Calculated properties

Bi2Si3O9 (P6_3/m, hexagonal)
functional: HSE
calculated direct gap Eg^dir: 5.09 eV
calculated band gap with SOC: 4.79 eV
calculated direct band gap with SOC: 4.79 eV

LaNiGa2 (Cmmm, orthorhombic)
functional: r²SCAN
bulk modulus: 91 GPa

ilmenite-type TiSnO3 (R-3), F on O's site
functional: r2SCAN+rVV10 with HSE06 band edges
remark: further charges may be stable
zero-phonon energy for hole capture at a centre of charge 0: 1.24 eV
relaxation energy E_rel (hole capture, initial charge 0): 0.70 eV
average vibrational quantum for hole capture by a center of charge 0: 68 meV
Huang–Rhys factor (lower bound) for hole capture in the 0 charge state: 10.3
classical energy barrier for hole capture by multiphonon emission at charge 0: 0.10 eV

P-3m1 SiTe2(10-10) on Fm-3m Co2MnSi(111)
functional: r2SCAN+rVV10
work of interfacial separation: 3.95 J/m²
shortest distance across the interface: 2.27 Å
Φ(SiTe2) − Φ(Co2MnSi): 0.85 eV